First-principles data

CdSn3O4 in Amm2, #38 (biaxially strained by -1% in the (001) plane) was studied in HSE06+D3(BJ), where its energy difference ΔE with respect to the unstrained lattice equals 1.929 meV atom⁻¹ and its average in-plane stress (σxx + σyy)/2 (tensile > 0) equals -1.953 GPa.

Within r²SCAN+D3(BJ)-ATM, LiCaBO3 in P-1 (remark: doubtful) is found to have an orientationally averaged effective hole mass (harmonic average) of 3.587 m₀.